AgCu2AsSe4 in P-42m by PBEsol -> cell volume V 159.1 Å³, number of atoms in the cell 8, volume per atom 19.88 Å³
Ni6GeSi2 in P-6 by r2SCAN -> cell volume 99.49 Å³, number of formula units Z 1
Pb2 S1 Se1 in R-3m by WC -> unit cell volume (hexagonal axes) 330.6 Å³, number of formula units Z 3
LaRhIr2Ga2 in Cmmm by r2SCAN -> unit-cell volume 211.6 Å³, number of formula units Z 2, volume per atom 17.63 Å³
CuPbSeTe in Pmn21 by r²SCAN+rVV10 -> unit cell volume 220.0 Å³, number of atoms in the cell 8, volume per atom 27.49 Å³
In1 Na3 S3 in C2/c by r²SCAN+rVV10 -> unit cell volume 1376 Å³, number of atoms in the cell 56
In8 Rh1 U2 in P4/mmm by r2SCAN -> conventional cell volume (11 atoms) 262.0 Å³
In2 Lu1 N4 Sc1 in Cmmm by HSE06 -> conventional cell volume (Z = 2) 199.7 Å³
Rb2NaAuO in P4/mmm by LDA -> unit cell volume (5 atoms) 130.1 Å³
Ta4AlC3 in P63/mmc by OFR2 -> cell volume 202.4 Å³, number of atoms in the cell 16, volume per atom 12.65 Å³
Na2Co(SO4)2·4H2O in P2_1/c by r²SCAN+U -> conventional cell volume 490.5 Å³, number of formula units Z 2
K1 N3 Th2 in P-3m1 by r²SCAN+rVV10 -> conventional cell volume 113.5 Å³, number of atoms in the cell 6, volume per atom 18.91 Å³